Simulation summary

compound & symmetry & functional & result \\
\hline
SrCr$_{2}$S$_{4}$ & Imma & r2SCAN & largest site-resolved magnetic moment 2.90 μ_B; volume magnetization μ$_{0M}$ 0.48 T; ferromagnetic stabilization energy relative to the lowest competing magnetic order 24 meV per magnetic atom \\
K$_{3}$Fe$_{2}$(PO$_{4}$)$_{3}$ & C2/c & r2SCAN+U & largest site-resolved magnetic moment 4.00 μ_B; volume magnetization μ$_{0M}$ 0.00 T; ferromagnetic stabilization energy relative to the lowest competing magnetic order -11 meV per magnetic atom \\
Eu$_{2}$IrCu$_{3}$ & R$\bar{3}$m & r2SCAN & largest site-resolved magnetic moment 6.79 μ_B; volume magnetization μ$_{0M}$ 1.57 T; spin polarization ratio at the Fermi energy (absolute value) 43 %; ferromagnetic stabilization energy relative to the lowest competing magnetic order 15 meV per magnetic atom \\
CsLiV2Cl6 & P-6m2 & r2SCAN+rVV10 & largest site-resolved magnetic moment 2.35 μ_B; volume magnetization μ$_{0M}$ 0.00 T; ferromagnetic stabilization energy relative to the lowest competing magnetic order -165 meV per magnetic atom \\
Cs$_{2}$Ba$_{6}$Pd & P$\bar{3}$m1 & r2SCAN+rVV10 & largest site-resolved magnetic moment 0.08 μ_B; volume magnetization μ$_{0M}$ 0.02 T; ferromagnetic stabilization energy relative to the lowest competing magnetic order 82 meV per magnetic atom \\
Fe$_{2}$OCl$_{4}$ & C2/m & r2SCAN & largest site-resolved magnetic moment 3.44 μ_B; volume magnetization μ$_{0M}$ 0.00 T; ferromagnetic stabilization energy relative to the lowest competing magnetic order -264 meV per magnetic atom \\
NiMoO$_{3}$ & R3c & r2SCAN+U & largest site-resolved magnetic moment 1.64 μ_B; volume magnetization μ$_{0M}$ 0.00 T; ferromagnetic stabilization energy relative to the lowest competing magnetic order -49 meV per magnetic atom \\
Sr2ScMoO6 & I4/m & r2SCAN & largest site-resolved magnetic moment 0.52 μ_B; volume magnetization μ$_{0M}$ 0.09 T; spin polarization ratio at the Fermi energy (absolute value) 100 %; ferromagnetic stabilization energy relative to the lowest competing magnetic order 18 meV per magnetic atom \\
LiCoSeCl & P4/nmm & r2SCAN+rVV10 & largest site-resolved magnetic moment 1.50 μ_B; volume magnetization μ$_{0M}$ 0.00 T; spin polarization ratio at the Fermi energy (absolute value) 0.0 %; ferromagnetic stabilization energy relative to the lowest competing magnetic order -26.8 meV per magnetic atom \\
NbRhSb & F$\bar{4}$3m & PBE & largest site-resolved magnetic moment 0.55 μ_B; volume magnetization μ$_{0M}$ 0.16 T; spin polarization ratio at the Fermi energy (absolute value) 38 %; ferromagnetic stabilization energy relative to the lowest competing magnetic order 12 meV per magnetic atom \\
Li$_{4}$CuFe$_{3}$O$_{8}$ & R$\bar{3}$m & r2SCAN+U & largest site-resolved magnetic moment 3.99 μ_B; volume magnetization μ$_{0M}$ 0.00 T; ferromagnetic stabilization energy relative to the lowest competing magnetic order -6 meV per magnetic atom \\
BaFeAlH6 & P312 & r2SCAN & largest site-resolved magnetic moment 0.52 μ_B; volume magnetization μ$_{0M}$ 0.00 T; spin polarization ratio at the Fermi energy (absolute value) 0.0 %; ferromagnetic stabilization energy relative to the lowest competing magnetic order -7 meV per magnetic atom \\